DFT results

| formula | space group | functional | result |
|---|---|---|---|
| LaAl | P21/m | hybrid DFT (HSE06) | volume of the unit cell 120.2 Å³; number of formula units Z 2; volume per atom 30.04 Å³ |
| Ta3Nb3Al4 | Amm2, #38 | MACE-MPA-0 (machine-learned potential) | unit-cell volume (20 atoms) 341.9 Å³ |
| HfZrS4 | P2/m, #10 | PET-MAD-S 1.6+D3(BJ) (machine-learned potential) | conventional cell volume 135.3 Å³; number of atoms in the cell 6 |
| LaSn5 | Immm, #71 | r²SCAN+rVV10 | conventional cell volume (Z = 2) 335.0 Å³ |
| EuCd2P2 | P-3m1, #164 | rev-vdW-DF2 | unit cell volume 113.7 Å³; number of formula units Z 1; volume per atom 22.73 Å³ |
| Zr2TiVSi4 | Pmmm, #47 | PET-MAD-S 1.6 (machine-learned potential) | unit cell volume (Z = 1) 127.0 Å³; volume per atom 15.87 Å³ |
| Li2NiTiO4 | I-4m2, #119 | r²SCAN+U | cell volume 140.0 Å³; number of formula units Z 2 |
| CaCu2Zn5 | Immm, #71 | DFT (r2SCAN) | unit cell volume (Z = 2) 261.6 Å³ |
| ScBa2TaO6 | Amm2, #38 | DFT (r2SCAN) | unit cell volume 281.4 Å³; number of atoms in the cell 20; volume per atom 14.07 Å³ |
| Rh2Zn | C2/m, #12 | DFT (r2SCAN) | unit cell volume 163.4 Å³; number of atoms in the cell 12 |
| BaBiO3 | Pm-3m | r²SCAN+rVV10 | unit cell volume 82.55 Å³; number of formula units Z 1 |
| Y2Mn3Ni | R-3m | DFT (LDA) | unit cell volume (hexagonal axes, 18 atoms) 259.7 Å³ |
| Rb3BeF5 | P-43m, #215 | DFT-PBE | unit-cell volume (Z = 1) 183.0 Å³ |
| InSeCl | R3m, #160 | r²SCAN+rVV10 | unit cell volume (hexagonal axes) 239.6 Å³; number of formula units Z 3 |
| GaAl2P2As | P3m1, #156 | DFT (r2SCAN) | volume of the unit cell (12 atoms) 254.5 Å³ |
| CaNiPI | R3m, #160 | PBE+D3(BJ) | cell volume (hexagonal axes, 12 atoms) 282.3 Å³; volume per atom 23.53 Å³ |
| NaAu2Ni2P4 | P-3m1 | DFT (LDA) | conventional cell volume 150.6 Å³; number of atoms in the cell 9; volume per atom 16.73 Å³ |
| Bi4S3Te3 | R3m, #160 | r²SCAN+rVV10 | conventional cell volume (hexagonal axes) 907.5 Å³; number of formula units Z 3 |
| ScGe | Cmcm, #63 | BLYP | unit cell volume 162.3 Å³; number of atoms in the cell 8; volume per atom 20.29 Å³ |
| bunsenite (NiO) | - | PBEsol, at 300 K with vibrations, on the crystal relaxed again in that | unit cell volume (Z = 4) 70.88 Å³ |
| CsFeGeO4 | F-43m | r²SCAN+U+rVV10 | unit cell volume (Z = 4) 566.7 Å³ |
| Ba2Ag2Te2Se | C2/m | hybrid DFT (HSE06) | volume of the conventional unit cell (14 atoms) 490.3 Å³ |
| MoFeB2 | Pmc21, #26 | RPBE | unit-cell volume 75.92 Å³; number of atoms in the cell 8 |
| B3 ZnO | - | DFT (LDA) | conventional cell volume 91.40 Å³; number of atoms in the cell 8; volume per atom 11.43 Å³ |
| Ru2NbSi | P4/mmm, #123 | DFT (r2SCAN) | cell volume 55.92 Å³; number of formula units Z 1; volume per atom 13.98 Å³ |
| GaFeN8 | P-1, #2 | DFT-PBEsol | unit cell volume 78.21 Å³; number of formula units Z 1; volume per atom 7.821 Å³ |
| Ni12In6TaTe12 | P21/m, #11 | r²SCAN+rVV10 | volume of the unit cell 1266 Å³; number of atoms in the cell 62 |
| KAu | Fm-3m, #225 | hybrid DFT (HSE06) | cell volume (8 atoms) 321.1 Å³; volume per atom 40.14 Å³ |
| Th2CoC | Cmcm | DFT (r2SCAN) | unit-cell volume (16 atoms) 316.2 Å³ |
| ScBiO3 | P63/mmc, #194 | PET-MAD-S 1.6 (machine-learned potential) | cell volume V 153.3 Å³; number of atoms in the cell 10; volume per atom 15.33 Å³ |
| orthorhombic Bi2WO6 | Pca21, #29 | revPBE | volume of the conventional unit cell 551.5 Å³; number of formula units Z 4; volume per atom 15.32 Å³ |
| VAu | Pmma | DFT (r2SCAN) | unit cell volume (4 atoms) 61.50 Å³; volume per atom 15.38 Å³ |